Simulation summary

Calculations on the (11-20) rhombohedral LaCuO<sub>3</sub> surface (2 O termination above O) with r2SCAN yield an isotropic surface stress f (tensile positive) of 1.6 N/m. With r²SCAN+rVV10, we obtain for Pnma PtSi(101) on a P6<sub>3</sub>/mmc LaSeF(0001) substrate (remark: this method failed a lab check: work of separation) a work of separation W<sub>sep</sub> of 1.01 J/m2.